First-principles data

r²SCAN predicts that monoclinic Au₈Zn₂Ge in No. 8 has an orbital-resolved DOS at EF for Au 5d (eV⁻¹ per Au atom) of 0.072, an orbital-resolved DOS at EF for Zn 3d (eV⁻¹ per Zn atom) of 0.005, an orbital-resolved DOS at EF for Ge 4s (eV⁻¹ per Ge atom) of 0.089 and an orbital-resolved DOS at EF for Ge 4p (eV⁻¹ per Ge atom) of 0.47.
r²SCAN gives orthorhombic Cu₅Ga₆ in No. 71 an orbital-resolved DOS at EF for Cu 3d (eV⁻¹ per Cu atom) of 0.10, an orbital-resolved DOS at EF for Ga 4s (eV⁻¹ per Ga atom) of 0.14 and an orbital-resolved DOS at EF for Ga 4p (eV⁻¹ per Ga atom) of 0.21.
r²SCAN gives orthorhombic Sc₃AuC in No. 74 an orbital-resolved DOS at EF for Sc 3d (eV⁻¹ per Sc atom) of 0.97, an orbital-resolved DOS at EF for Au 5d (eV⁻¹ per Au atom) of 0.066 and an orbital-resolved DOS at EF for C 2p (eV⁻¹ per C atom) of 0.12.
r²SCAN predicts that tetragonal ScPd₁₄In in No. 123 has an orbital-resolved DOS at EF for Sc 3d (eV⁻¹ per Sc atom) of 0.15, an orbital-resolved DOS at EF for Pd 4d (eV⁻¹ per Pd atom) of 0.98, an orbital-resolved DOS at EF for In 5s (eV⁻¹ per In atom) of 0.086 and an orbital-resolved DOS at EF for In 5p (eV⁻¹ per In atom) of 0.20.
r²SCAN predicts that hexagonal LaMgAg in No. 189 has an orbital-resolved DOS at EF for La 5d (eV⁻¹ per La atom) of 1.76, an orbital-resolved DOS at EF for La 4f (eV⁻¹ per La atom) of 0.20 and an orbital-resolved DOS at EF for Ag 4d (eV⁻¹ per Ag atom) of 0.053.
r²SCAN gives cubic Co₂₁B₆Sb₂ in No. 225 an orbital-resolved DOS at EF for Co 3d (eV⁻¹ per Co atom) of 1.02, an orbital-resolved DOS at EF for B 2p (eV⁻¹ per B atom) of 0.28, an orbital-resolved DOS at EF for Sb 5s (eV⁻¹ per Sb atom) of 0.12 and an orbital-resolved DOS at EF for Sb 5p (eV⁻¹ per Sb atom) of 0.16.
r²SCAN predicts that tetragonal SrFeRhP₂ in No. 119 has an orbital-resolved DOS at EF for Sr 4d (eV⁻¹ per Sr atom) of 0.42, an orbital-resolved DOS at EF for Fe 3d (eV⁻¹ per Fe atom) of 1.65, an orbital-resolved DOS at EF for Rh 4d (eV⁻¹ per Rh atom) of 0.90 and an orbital-resolved DOS at EF for P 3p (eV⁻¹ per P atom) of 0.40.
r²SCAN predicts that tetragonal YNi₃Si in No. 99 has an orbital-resolved DOS at EF for Y 4d (eV⁻¹ per Y atom) of 0.52, an orbital-resolved DOS at EF for Ni 3d (eV⁻¹ per Ni atom) of 0.65 and an orbital-resolved DOS at EF for Si 3p (eV⁻¹ per Si atom) of 0.46.
r²SCAN predicts that LaYPd4Sn2 in P-6m2 has an orbital-resolved DOS at EF for La 5d (eV⁻¹ per La atom) of 0.79, an orbital-resolved DOS at EF for La 4f (eV⁻¹ per La atom) of 0.070, an orbital-resolved DOS at EF for Y 4d (eV⁻¹ per Y atom) of 0.50, an orbital-resolved DOS at EF for Pd 4d (eV⁻¹ per Pd atom) of 0.19, an orbital-resolved DOS at EF for Sn 5s (eV⁻¹ per Sn atom) of 0.025 and an orbital-resolved DOS at EF for Sn 5p (eV⁻¹ per Sn atom) of 0.63.
r²SCAN predicts that hexagonal Ti₉Cr₄Ni in No. 194 has an orbital-resolved DOS at EF for Ti 3d (eV⁻¹ per Ti atom) of 0.84, an orbital-resolved DOS at EF for Cr 3d (eV⁻¹ per Cr atom) of 0.81 and an orbital-resolved DOS at EF for Ni 3d (eV⁻¹ per Ni atom) of 0.40.
r²SCAN predicts that tetragonal LaAu₂GaAl in No. 129 has an orbital-resolved DOS at EF for La 5d (eV⁻¹ per La atom) of 0.98, an orbital-resolved DOS at EF for La 4f (eV⁻¹ per La atom) of 0.10, an orbital-resolved DOS at EF for Au 5d (eV⁻¹ per Au atom) of 0.12, an orbital-resolved DOS at EF for Ga 4s (eV⁻¹ per Ga atom) of 0.061, an orbital-resolved DOS at EF for Ga 4p (eV⁻¹ per Ga atom) of 0.63 and an orbital-resolved DOS at EF for Al 3p (eV⁻¹ per Al atom) of 0.38.
r²SCAN gives monoclinic Na₃CeV₂Se₆ in No. 12 an orbital-resolved DOS at EF for Ce 5d (eV⁻¹ per Ce atom) of 0.059, an orbital-resolved DOS at EF for Ce 4f (eV⁻¹ per Ce atom) of 0.65, an orbital-resolved DOS at EF for V 3d (eV⁻¹ per V atom) of 1.96 and an orbital-resolved DOS at EF for Se 4p (eV⁻¹ per Se atom) of 0.081.
r²SCAN predicts that La3Ru2Zn9 in Immm has an orbital-resolved DOS at EF for La 5d (eV⁻¹ per La atom) of 1.08, an orbital-resolved DOS at EF for La 4f (eV⁻¹ per La atom) of 0.12, an orbital-resolved DOS at EF for Ru 4d (eV⁻¹ per Ru atom) of 0.91 and an orbital-resolved DOS at EF for Zn 3d (eV⁻¹ per Zn atom) of 0.015.
r²SCAN gives CoNiP in P4/nmm an orbital-resolved DOS at EF for Co 3d (eV⁻¹ per Co atom) of 0.19, an orbital-resolved DOS at EF for Ni 3d (eV⁻¹ per Ni atom) of 0.12 and an orbital-resolved DOS at EF for P 3p (eV⁻¹ per P atom) of 0.074.
r²SCAN gives Ba2Ni2Al in C2/c an orbital-resolved DOS at EF for Ba 5d (eV⁻¹ per Ba atom) of 0.40, an orbital-resolved DOS at EF for Ni 3d (eV⁻¹ per Ni atom) of 0.48 and an orbital-resolved DOS at EF for Al 3p (eV⁻¹ per Al atom) of 0.58.
r²SCAN gives orthorhombic GdNi in No. 63 an orbital-resolved DOS at EF for Gd 5d (eV⁻¹ per Gd atom) of 0.74, an orbital-resolved DOS at EF for Gd 4f (eV⁻¹ per Gd atom) of 0.029 and an orbital-resolved DOS at EF for Ni 3d (eV⁻¹ per Ni atom) of 0.32.